First-principles data

Task: estimate the r²SCAN with HSE06 band edges result for substitutional fluorine on the oxygen site in Sr₂ZnPdO₅ [Cmc2₁, #36] (4a site at x = 0, y = 0.36, z = 0.68, in equilibrium with the competing phases the host would decompose into).
Answer: formation energy with Fermi level in mid gap 0.67 eV

Q: What does r²SCAN with HSE06 band edges give for a vacant fluorine site in beta-BaAlF₅ (4e (0.43, 0.62, 0.45), under optimal growth conditions for forming this defect)?
A: The formation energy with Fermi level in mid gap is -0.84 eV.

Q: What does r²SCAN with HSE06 band edges give for substitutional fluorine on the sulfur site in AgCuS [Pnma, #62] (in the growth limit that most favours this defect)?
A: The formation energy with Fermi level in mid gap is 1.62 eV.

Task: estimate the r²SCAN+rVV10 with HSE06 band edges result for interstitial H in MgZnSe2 [Pmc21] (in the growth that favours it most).
Answer: formation energy with Fermi level in mid gap 1.95 eV

Q: What does r²SCAN+rVV10 with HSE06 band edges give for Ti on Si's site in SiS2 [P21/c] (in the growth that favours it most)?
A: The formation energy with Fermi level in mid gap is 0.96 eV.

Q: What does r²SCAN with HSE06 band edges give for substitutional thulium on the silver site in ordered AgGaTe₀.₅S₁.₅ [C2, #5] (in the growth limit that most favours this defect) (remark: further charges may be stable)?
A: The formation energy with Fermi level in mid gap is 1.66 eV.

Q: What does r²SCAN with HSE06 band edges give for a magnesium-on-calcium antisite in CaMg₂N₂ [P3̄m1, #164] (in the growth limit that most favours this defect)?
A: The formation energy with Fermi level in mid gap is 0.95 eV.

Q: What does r²SCAN with HSE06 band edges give for substitutional lithium on the copper site in Cu₃PSe₄ [I4̄2m, #121] (Wyckoff position 2a at (0, 0, 0), chemical potentials most favourable to the defect)?
A: The formation energy with Fermi level in mid gap is 0.08 eV.

Task: estimate the r²SCAN with HSE06 band edges result for substitutional nitrogen on the sulfur site in Er₂HfS₅ [Pnma, #62] (Wyckoff 8d, x = 0.1, y = 0.04, z = 0.66, optimal growth conditions for forming this defect).
Answer: formation energy with Fermi level in mid gap 1.73 eV

Q: What does r²SCAN with HSE06 band edges give for substitutional silicon on the phosphorus site in Sr₃P₁₄ [P2₁/c, #14] (4e (0.38, 0.71, 0.73), under optimal growth conditions for forming this defect) (remark: further charges may be stable)?
A: The formation energy with Fermi level in mid gap is 1.10 eV.

Q: What does r²SCAN with HSE06 band edges give for Al on Sn's site in rutile SnO2 [P42/mnm] (in the growth that favours it most) (remark: further charges may be stable)?
A: The formation energy with Fermi level in mid gap is 1.76 eV.

Q: What does r²SCAN with HSE06 band edges give for Zr on Y's site in KBaYSi2O7 [P21/c] (in the growth that favours it most)?
A: The formation energy with Fermi level in mid gap is -0.91 eV.

Task: estimate the r²SCAN with HSE06 band edges result for substitutional nitrogen on the oxygen site in inverse spinel Mg₂SnO₄ [Imma, #74] (8i site at (0.23, 0.25, 0.0), under the growth conditions most favorable for the defect).
Answer: formation energy with Fermi level in mid gap 3.36 eV

Task: estimate the r²SCAN with HSE06 band edges result for substitutional thulium on the yttrium site in Y₂S₃ [Pnma, #62] (Wyckoff 4c, x = 0.01, y = 0.25, z = 0.19, in the chemical potential limit that most favors the defect).
Answer: formation energy with Fermi level in mid gap 0.12 eV

Q: What does r²SCAN with HSE06 band edges give for Ho on Mg's site in antifluorite Mg2Sn [Fm-3m] (in the growth that favours it most)?
A: The formation energy with Fermi level in mid gap is 0.80 eV.

Task: estimate the r²SCAN with HSE06 band edges result for Ag on Cu's site in AgCuGa2Se4 [I-4] (in the growth that favours it most).
Answer: formation energy with Fermi level in mid gap 0.02 eV

Q: What does r²SCAN with HSE06 band edges give for interstitial H in NaPO3NH3 [P63] (in equilibrium with the phases into which the crystal would decompose)?
A: The formation energy with Fermi level in mid gap is 1.41 eV.

Task: estimate the r²SCAN+rVV10 with HSE06 band edges result for substitutional aluminum on the silicon site in AgGaSiSe₄ [I4̄, #82] (in the growth limit that most favours this defect) (remark: further charges may be stable).
Answer: formation energy with Fermi level in mid gap -0.14 eV

Q: What does r²SCAN with HSE06 band edges give for a vacant sulfur site in Bi₃In₅S₁₂ [C2/m, #12] (4i site at (0.19, 0, 0.35), under the growth conditions most favorable for the defect) (remark: further charges may be stable)?
A: The formation energy with Fermi level in mid gap is -0.21 eV.

Task: estimate the r²SCAN with HSE06 band edges result for an arsenic interstitial in WZ GaAs (in the growth limit that most favours this defect).
Answer: formation energy with Fermi level in mid gap 3.36 eV

Task: estimate the r²SCAN+rVV10 with HSE06 band edges result for a gold interstitial in SrAu₂S₂ [I4₁/amd, #141] (in the growth limit that most favours this defect).
Answer: formation energy with Fermi level in mid gap 1.21 eV

Q: What does r²SCAN with HSE06 band edges give for substitutional lithium on the calcium site in CaB₄S₇ [Pmn2₁, #31] (in the growth limit that most favours this defect) (remark: further charges may be stable)?
A: The formation energy with Fermi level in mid gap is -0.03 eV.

Task: estimate the r²SCAN with HSE06 band edges result for N on S's site in IrS2 [Pnma] (site 4c at 0.26 0.25 0.68, in the growth that favours it most).
Answer: formation energy with Fermi level in mid gap 2.85 eV

Q: What does r²SCAN with HSE06 band edges give for substitutional strontium on the rubidium site in RbHSO₄ [Pc, #7] (Wyckoff position 2a at (0.25, 0.42, 0.33), chemical potentials most favourable to the defect) (remark: further charges may be stable)?
A: The formation energy with Fermi level in mid gap is 1.52 eV.